Calculated properties

* Nb<sub>2</sub>WAu (Cmmm): r²SCAN interband ε2 (0.5 eV) 56, interband ε2 (0.75 eV) 41, interband ε2 (1 eV) 44, interband ε2 (1.25 eV) 42, interband ε2 (1.5 eV) 35, interband ε2 (2 eV) 27
* Mg<sub>2</sub>Ag<sub>3</sub>Ga (Cmmm): r²SCAN interband ε2 (0.5 eV) 98, interband ε2 (0.75 eV) 49, interband ε2 (1 eV) 29, interband ε2 (1.25 eV) 27, interband ε2 (1.5 eV) 22, interband ε2 (2 eV) 14
* ScTi<sub>3</sub>Pd<sub>12</sub> (P4/mmm): r²SCAN interband ε2 (3 eV) 32, interband ε2 (5 eV) 6.6
* PdAuZnGa (F-43m): r²SCAN interband ε2 (3 eV) 10, interband ε2 (5 eV) 5.7
* Sc3InAl2 (P4/mmm): r²SCAN interband ε2 (3 eV) 14, interband ε2 (5 eV) 9.1
* Co<sub>3</sub>Ni<sub>2</sub> (R-3m): r²SCAN interband ε2 (3 eV) 16, interband ε2 (5 eV) 4.1
* Ba<sub>2</sub>Mg<sub>3</sub>Ag (R-3m): r²SCAN interband ε2 (3 eV) 5.2, interband ε2 (5 eV) 2.7
* Ca<sub>2</sub>NiPd<sub>3</sub>Ge<sub>4</sub> (P-4m2): r²SCAN interband ε2 (3 eV) 5.3, interband ε2 (5 eV) 6.5
* Pd6BiTe (P4/mmm): r²SCAN interband ε2 (3 eV) 12, interband ε2 (5 eV) 6.7
* Sc<sub>3</sub>Zr<sub>2</sub>N<sub>4</sub> (C2/m): r²SCAN interband ε2 (3 eV) 4.7, interband ε2 (5 eV) 5.5
* Sr<sub>4</sub>CaGe<sub>3</sub> (I4/mcm): r²SCAN interband ε2 (0.5 eV) 2.6, interband ε2 (0.75 eV) 5.4, interband ε2 (1 eV) 8.7, interband ε2 (1.25 eV) 7.8, interband ε2 (1.5 eV) 9.7, interband ε2 (2 eV) 11
* Sc<sub>2</sub>AsTe (R3m): r²SCAN interband ε2 (0.5 eV) 0.00, interband ε2 (0.75 eV) 0.38, interband ε2 (1 eV) 5.6, interband ε2 (1.25 eV) 10, interband ε2 (1.5 eV) 12, interband ε2 (2 eV) 12